First-principles data

## RbHI in C2/m
r2SCAN+rVV10 shifted to the HSE06 gap results
principal refractive index at 589 nm (41° from a): 1.65
refractive index for 589 nm light polarised parallel to the b-axis: 1.65
index of refraction at 589 nm for light polarized 37° from the c-axis: 1.68

## orthorhombic antiperovskite Ba<sub>3</sub>SiO
r2SCAN+rVV10 results
barium 5p occupation number per atom: 5.9
Ba 5p-band center vs. VBM (occupied states): -13.72 eV
silicon 3p occupation number per atom: 4.2
Si 3p-band center vs. VBM (occupied states): -0.79 eV
oxygen 2p occupation number per atom: 5.3
O 2p-band center vs. VBM (occupied states): -3.48 eV